Q: What does r2SCAN+rVV10 give for Rb2NaNbS4 [P-1]?
A: The energy separation between the two highest valence bands is 0.18 eV.

Q: What does DFT-r2SCAN give for Na4Hf2Ge3O12 [R-3c]?
A: The energy separation between the two highest valence bands is 0.01 eV.